Task: estimate the rigid-ion Morse (force field) result for SiGeO4 in Cm (remark: doubtful).
Answer: conventional cell volume 469.6 Å³ and number of formula units Z 4

Task: estimate the r2SCAN meta-GGA result for Ca3 O16 Sc8 Th1 in Pmn2<sub>1</sub>, No. 31.
Answer: unit-cell volume 668.6 Å³ and number of atoms in the cell 56

Q: What does r²SCAN+rVV10 give for PtSi2As2 in P21/c?
A: The cell volume V is 182.5 Å³, the number of formula units Z is 2 and the volume per atom is 18.25 Å³.

Task: estimate the DFT (PBEsol) result for In3 Mg1 in I4/mmm, No. 139.
Answer: conventional cell volume (Z = 2) 191.9 Å³

Task: estimate the r2SCAN meta-GGA result for BaCaMgGe2 in Amm2.
Answer: cell volume V (Z = 4) 547.6 Å³ and volume per atom 27.38 Å³

Q: What does DFT-LDA give for Ag1 Li2 Sn1 in F-43m, No. 216?
A: The volume of the unit cell (16 atoms) is 258.9 Å³.

Q: What does r²SCAN+U give for MnFe2O4 in Imma?
A: The unit-cell volume (Z = 4) is 306.9 Å³.

Task: estimate the DFT (PBE) result for Mo1 S2 Zr1 in Pmm2, No. 25.
Answer: unit cell volume (Z = 1) 64.45 Å³ and volume per atom 16.11 Å³

Q: What does HSE06 hybrid DFT give for Bi1 Ca1 Se4 Y1 in P2/m, No. 10?
A: The cell volume (7 atoms) is 201.8 Å³.

Task: estimate the PET-OMat-S (machine-learned potential) result for Nb3 Se4 in P6<sub>3</sub>/m, No. 176.
Answer: conventional cell volume (Z = 2) 313.0 Å³

Task: estimate the PET-OMat-S (machine-learned potential) result for Br1 Cl5 Tl2 V1 in I4mm, No. 107.
Answer: unit cell volume (Z = 2) 510.0 Å³

Task: estimate the PET-OMAD-S (machine-learned potential) result for Ni2 Pt1 Sc3 in P-3m1, No. 164.
Answer: unit cell volume 95.89 Å³ and number of formula units Z 1

Q: What does r2SCAN meta-GGA give for Ru3 Zn1 Zr4 in Pmmm, No. 47?
A: The unit cell volume (8 atoms) is 140.6 Å³.

Q: What does HSE06 hybrid DFT give for Bi1 K3 Se4 in Cmmm, No. 65?
A: The unit cell volume is 506.0 Å³, the number of formula units Z is 2 and the volume per atom is 31.63 Å³.

Task: estimate the DFT (PBEsol) result for Li3Tl2Br5 in C2/m.
Answer: conventional cell volume 532.5 Å³ and number of atoms in the cell 20

Task: estimate the r²SCAN+D4 result for nitrogen dioxide (NO<sub>2</sub>) in Cmc2<sub>1</sub>, No. 36.
Answer: unit cell volume (Z = 8) 317.8 Å³

Q: What does DFT-LDA give for Cd2 Cl6 Zn1 in P-3m1, No. 164?
A: The conventional cell volume is 197.2 Å³, the number of formula units Z is 1 and the volume per atom is 21.91 Å³.

Q: What does SevenNet-l3i5 (machine-learned potential) give for NbWRuC in P-6m2?
A: The unit cell volume is 108.0 Å³, the number of formula units Z is 2 and the volume per atom is 13.50 Å³.

Task: estimate the r2SCAN meta-GGA result for Ge4 Nb5 in P6<sub>3</sub>/mcm, No. 193.
Answer: unit cell volume 297.2 Å³ and number of atoms in the cell 18

Task: estimate the r²SCAN+U+rVV10 result for Br8 Cd1 Mn2 Pb1 in P2/m, No. 10.
Answer: unit cell volume 349.9 Å³ and number of atoms in the cell 12

Task: estimate the SG4 result for Pd1 Zn3 in Cmcm, No. 63.
Answer: volume of the unit cell 221.3 Å³ and number of formula units Z 4

Q: What does DFT (PBEsol) give for MgPt4Sn in I4/mmm?
A: The volume of the unit cell is 421.9 Å³ and the number of formula units Z is 4.

Task: estimate the vdW-DF3-opt2 result for Cl2 P1 Sc2 in R-3m, No. 166.
Answer: cell volume V (hexagonal axes, 15 atoms) 311.8 Å³

Task: estimate the rVV10 result for ZnCuO2 in P4/mmm.
Answer: conventional cell volume 40.05 Å³ and number of atoms in the cell 4

Q: What does r2SCAN meta-GGA give for anatase TiO2 in I41/amd?
A: The cell volume V is 136.8 Å³, the number of atoms in the cell is 12 and the volume per atom is 11.40 Å³.

Q: What does r2SCAN meta-GGA give for Ge1 Ir2 O6 in P2/c, No. 13?
A: The cell volume (18 atoms) is 197.6 Å³.

Q: What does HSE06 hybrid DFT give for BaMnSb2O8 in C2/m?
A: The unit cell volume (24 atoms) is 369.7 Å³ and the volume per atom is 15.40 Å³.

Task: estimate the HSE06 hybrid DFT result for K2 O2 Rh1 in Immm, No. 71.
Answer: unit-cell volume 166.1 Å³, number of formula units Z 2 and volume per atom 16.61 Å³

Q: What does PET-MAD-S 1.6 (machine-learned potential) give for thallium(I) chloride (TlCl) in Pm-3m, No. 221?
A: The conventional cell volume is 56.59 Å³ and the number of atoms in the cell is 2.

Task: estimate the HSEsol result for Ga6P3Sb2As in Cm.
Answer: cell volume V (24 atoms) 546.3 Å³

Task: estimate the r2SCAN meta-GGA result for TiTaCrRh in P4mm.
Answer: conventional cell volume 58.64 Å³, number of formula units Z 1 and volume per atom 14.66 Å³

Q: What does MACE-MPA-0 (machine-learned potential) give for IrPt2PdSi4 in Pm?
A: The cell volume V (8 atoms) is 119.4 Å³.